Mg3BN3 (space group P63/m) / r2SCAN / ⟨V_Bader⟩(Mg): 5.1 Å3 / ⟨V_Bader⟩(B): 2.4 Å3 / ⟨V_Bader⟩(N): 17.7 Å3
Fr3MnH6 (space group Fm-3m, No. 225) / r2SCAN / ⟨V_Bader⟩(Fr): 41.6 Å3 / ⟨V_Bader⟩(Mn): 11.8 Å3 / ⟨V_Bader⟩(H): 12.6 Å3
SrLaIr2Ge4 (space group Amm2, No. 38) / r2SCAN / ⟨V_Bader⟩(Sr): 18.2 Å3 / ⟨V_Bader⟩(La): 22.1 Å3 / ⟨V_Bader⟩(Ir): 23.8 Å3 / ⟨V_Bader⟩(Ge): 20.2 Å3
vanadium difluoride (space group P42/mnm, No. 136) / r2SCAN+U / ⟨V_Bader⟩(V): 10.5 Å3 / ⟨V_Bader⟩(F): 13.5 Å3
Ag2CuSbS4 (space group I-42m, No. 121) / r2SCAN / ⟨V_Bader⟩(Ag): 21.9 Å3 / ⟨V_Bader⟩(Cu): 14.1 Å3 / ⟨V_Bader⟩(Sb): 20.1 Å3 / ⟨V_Bader⟩(S): 25.3 Å3
Ag2InSn2 (space group P-1, No. 2) / r2SCAN / ⟨V_Bader⟩(Ag): 21.0 Å3 / ⟨V_Bader⟩(In): 22.6 Å3 / ⟨V_Bader⟩(Sn): 26.8 Å3
antiperovskite Ca3TlN / r2SCAN / ⟨V_Bader⟩(Ca): 15.0 Å3 / ⟨V_Bader⟩(Tl): 52.7 Å3 / ⟨V_Bader⟩(N): 21.1 Å3
Mn2RhAu6 (space group C2/m, No. 12) / r2SCAN / ⟨V_Bader⟩(Mn): 11.0 Å3 / ⟨V_Bader⟩(Rh): 16.2 Å3 / ⟨V_Bader⟩(Au): 18.5 Å3
antiperovskite Sm3AlC / r2SCAN / ⟨V_Bader⟩(Sm): 21.7 Å3 / ⟨V_Bader⟩(Al): 43.3 Å3 / ⟨V_Bader⟩(C): 17.7 Å3
La4CuSi3 (space group Pmm2, No. 25) / r2SCAN / ⟨V_Bader⟩(La): 26.2 Å3 / ⟨V_Bader⟩(Cu): 23.0 Å3 / ⟨V_Bader⟩(Si): 26.8 Å3
C8H16CuN8Ni (space group P-1, No. 2) / r2SCAN+rVV10 / ⟨V_Bader⟩(Cu): 9.9 Å3 / ⟨V_Bader⟩(Ni): 12.7 Å3 / ⟨V_Bader⟩(C): 9.4 Å3 / ⟨V_Bader⟩(N): 16.7 Å3 / ⟨V_Bader⟩(H): 5.0 Å3
ScHf5Co6 (space group Cmmm, No. 65) / r2SCAN / ⟨V_Bader⟩(Sc): 10.5 Å3 / ⟨V_Bader⟩(Hf): 14.2 Å3 / ⟨V_Bader⟩(Co): 18.1 Å3
Ba2In3Sn (space group Cm, No. 8) / r2SCAN / ⟨V_Bader⟩(Ba): 30.4 Å3 / ⟨V_Bader⟩(In): 33.4 Å3 / ⟨V_Bader⟩(Sn): 38.9 Å3
PtAuGa4 (space group P4/mmm, No. 123) / r2SCAN / ⟨V_Bader⟩(Pt): 23.9 Å3 / ⟨V_Bader⟩(Au): 24.6 Å3 / ⟨V_Bader⟩(Ga): 15.0 Å3
europic chloride (space group P21/m, No. 11) / r2SCAN+rVV10 / ⟨V_Bader⟩(Eu): 16.5 Å3 / ⟨V_Bader⟩(Cl): 26.4 Å3
LaMg2Bi3 (space group Pmc21) / r2SCAN+rVV10 / ⟨V_Bader⟩(La): 25.5 Å3 / ⟨V_Bader⟩(Mg): 8.0 Å3 / ⟨V_Bader⟩(Bi): 46.3 Å3